DFT (r2SCAN) run on Al2 Cu1 La1 Si1 (space group I4mm) finished: volume = 18.6 Å³/atom
r²SCAN+U run on Cl1 F6 Np2 (space group Immm) finished: lightness in the CIE L*a*b* color space = 33, colour parameter a* = -1, CIE 1976 b* coordinate = -1, chroma in the CIE L*a*b* colour space = 1